First-principles data

Co2VS3 (space group P21/m); r2SCAN+rVV10; in-plane conduction-band effective mass: 3.7 m_0; electron DOS mass mde: 7.6 m_0; effective density of states at the conduction band edge at 300 K: 5.3e+20 cm⁻³; spacing of the two lowest conduction bands in the spin channel of the CBM: 0.23 eV; hole effective mass mh*: 1.5 m_0; hole eff. mass (in-plane): 1.1 m_0
cubic Sr2MnFeO6 (space group Fm-3m); r2SCAN+U; ε2^inter(0.5 eV): 16; ε2^inter(0.75 eV): 5.0; ε2^inter(1 eV): 2.4; ε2^inter(1.25 eV): 2.5; ε2^inter(1.5 eV): 1.7; ε2^inter(2 eV): 1.1
triclinic Sr(H2PO4)2 (space group P1); r2SCAN+rVV10 shifted to the HSE06 gap; static refractive index n(0): 1.57; high-frequency dielectric constant: 2.47; optical constant n at 589 nm: 1.58; zero-frequency electronic birefringence Δn(0): 0.051; birefringence at a wavelength of 589 nm: 0.052; Abbe number (νd): 89
tetragonal LaNiBC (space group P4/nmm); DFT-r2SCAN; shortest B–C distance: 1.48 Å; shortest Ni–B distance: 2.16 Å; shortest La–C distance: 2.69 Å
orthorhombic La2Pt8Ge (space group Amm2); DFT-r2SCAN (remark: metallic, and in good metals electrons carry most of the heat); K/G: 2.96; longitudinal sound velocity vL: 4.05 km/s; vt: 1.96 km/s; mean sound speed: 2.20 km/s; Debye temperature θD: 245 K; lower limit of lattice thermal conductivity: 0.62 W/m·K
monoclinic Sr3MoO6 (space group P21/c), Pm_Sr, on the 2a site, fractional coordinates 0, 0, 0; r2SCAN with HSE06 band edges (remark: further charges may be stable); ZPL (h⁺ capture at q = 0): 3.05 eV; Franck–Condon shift for hole capture at charge 0: 0.85 eV; ⟨ħω⟩ (h⁺ capture, initial q = 0): 74 meV; classical activation energy for non-radiative capture of a hole by the defect with charge 0: 1.41 eV; peak photon energy emitted if hole capture by the 0 charge state is radiative: 2.19 eV; full width at half maximum of the emission band at 300 K for hole capture at charge 0: 0.63 eV
ScCo2Sn (space group Fm-3m); DFT-r2SCAN; Sc RMS displacement per axis at 0 K: 0.041 Å; Co RMS displacement per axis at 0 K: 0.041 Å; Sn RMS displacement per axis at 0 K: 0.033 Å
trigonal NaLaNiH6 (space group P3m1); DFT-HSE06; calculated min. direct gap: 2.01 eV